Calculated properties

* Ag3CuF8 [R-3m], at 300 K: r²SCAN (remark: metallic, and in good metals electrons carry most of the heat; the lattice part leaves out scattering by electrons, so may be too high) phonon thermal conductivity 2.6 W/(m K), isotope-pure lattice thermal conductivity (LTC) 2.6 W/(m K), lattice thermal conductivity of a polycrystal with 100 nm grains 2.3 W/(m K), lattice thermal diffusivity α_L 0.89 mm²/s, C_V per unit volume 2.91 MJ/(m³ K), mode-heat-capacity-weighted average anharmonic linewidth as a percentage of frequency 4.3
* barium gadolinium indium selenide (Ba2GdInSe5) [Cmc21, orthorhombic], at T = 600 K: r2SCAN+rVV10 phonon thermal conductivity 0.92 W/(m K), isotope-pure lattice thermal conductivity (LTC) 0.93 W/(m K), lattice thermal conductivity of a polycrystal with 100 nm grains 0.79 W/(m K), lattice thermal diffusivity α_L 0.67 mm²/s, C_V per unit volume 1.37 MJ/(m³ K), mode-heat-capacity-weighted average anharmonic linewidth as a percentage of frequency 3.2